According to PBEsol+DMFT, A15 Ti3Pd has an electronic heat capacity coefficient γ of 20.844 mJ/(mol K²).